1. orthorhombic PbZn3Se2Te2 (Amm2): PBEsol conventional cell volume 437.7 Å³, number of atoms in the cell 16
2. rhombohedral InTiN2 (R-3m): r2SCAN conventional cell volume (hexagonal axes, 12 atoms) 134.9 Å³
3. trigonal Sc2AgGa3 (P3m1): PBEsol conventional cell volume (6 atoms) 107.3 Å³
4. monoclinic ordered InSe0.625S0.375 (Cm): PBE+D3(BJ) conventional cell volume (32 atoms) 893.1 Å³
5. rhombohedral PbOsF6 (R-3m): HSE06 conventional cell volume (hexagonal axes) 338.6 Å³, number of formula units Z 3
6. rhombohedral ZnSc2Se4 (R3m): r²SCAN+D3(BJ) conventional cell volume (hexagonal axes, 21 atoms) 526.1 Å³, volume per atom 25.05 Å³
7. tetragonal AuAlS2 (P42/m): r²SCAN+D3(BJ) conventional cell volume (8 atoms) 198.7 Å³, volume per atom 24.83 Å³
8. orthorhombic AlPO4 (Cmmm): LAK conventional cell volume 97.02 Å³, number of formula units Z 2
9. orthorhombic Sc2GaN3 (Immm): PET-OMAD-S (machine-learned potential) conventional cell volume 127.5 Å³, number of atoms in the cell 12, volume per atom 10.62 Å³
10. half-Heusler LiZnAs: TPSS conventional cell volume 208.0 Å³, number of atoms in the cell 12
11. tetragonal MgCu2SiS4 (I-42m): r2SCAN conventional cell volume 297.3 Å³, number of atoms in the cell 16
12. orthorhombic SrAl2HfO6 (Imm2): PBE conventional cell volume 213.4 Å³, number of atoms in the cell 20, volume per atom 10.67 Å³
13. LiZr2Ag2Al (P4/mmm): r2SCAN conventional cell volume (Z = 1) 108.2 Å³, volume per atom 18.03 Å³
14. monoclinic Ba2SrAu3O6 (C2/m): HSE03 conventional cell volume (24 atoms) 532.7 Å³, volume per atom 22.20 Å³
15. A15 V3Au (Pm-3n): SevenNet-0 (machine-learned potential) conventional cell volume (Z = 2) 116.3 Å³, volume per atom 14.53 Å³
16. In2SnS (I-42d): r2SCAN conventional cell volume (Z = 4) 497.0 Å³
17. tetragonal Ra2TeF2 (I4/mmm): SOGGA conventional cell volume 277.1 Å³, number of formula units Z 2, volume per atom 27.71 Å³
18. hexagonal CaAgAs (P-62m): AM05 conventional cell volume 186.0 Å³, number of formula units Z 3, volume per atom 20.67 Å³
19. tetragonal VNbC2 (P4/mmm): PET-OMAD-S (machine-learned potential) conventional cell volume (Z = 1) 40.04 Å³
20. cubic Si2C (Fd-3m): PBEsol conventional cell volume 523.8 Å³, number of formula units Z 16
21. orthorhombic Y2PtAl (Amm2): HSE06 conventional cell volume (Z = 2) 188.0 Å³
22. cubic ZrRuTe (F-43m): WC conventional cell volume (12 atoms) 249.2 Å³
23. kesterite-type Cu2ZnGeSe4: PBEsol conventional cell volume (Z = 2) 342.2 Å³
24. Ca2MgAsI3 (P3m1): HSE06+D3 conventional cell volume (Z = 1) 226.5 Å³
25. cubic CsPbBr3 (Pm-3m): r²SCAN+D3(BJ) conventional cell volume 204.8 Å³, number of formula units Z 1, volume per atom 40.97 Å³
26. LiSr3AlSb2Se2 (P21/c): r²SCAN+rVV10 conventional cell volume 1042 Å³, number of formula units Z 4
27. rhombohedral Cs2LiScCl6 (R-3m): r²SCAN+rVV10 conventional cell volume (hexagonal axes) 1611 Å³, number of atoms in the cell 60
28. tetragonal TaFeNi2 (P4/mmm): r2SCAN conventional cell volume (Z = 1) 48.80 Å³
29. Rb2Zn3(SeO3)4 (P21/c): LAK conventional cell volume (Z = 4) 1472 Å³, volume per atom 17.52 Å³
30. Rb2Pt3Au2 (R-3m): r2SCAN conventional cell volume (hexagonal axes, Z = 3) 535.5 Å³
31. orthorhombic Sr2AgGa (Amm2): PBEsol conventional cell volume (Z = 2) 241.8 Å³
32. ZrNbTi2Ge2 (I4mm): HSE06 conventional cell volume 204.2 Å³, number of formula units Z 2, volume per atom 17.02 Å³